Computed values

Rh2PdCoO6 in Cmmm, No. 65 was studied in HSE06, where its calculated band gap equals 0.00 eV.
Within perturbation theory (r2SCAN), GaZnAsS in R3m, No. 160 is found to have an electronic permittivity, as AMSET was given it of 7.9.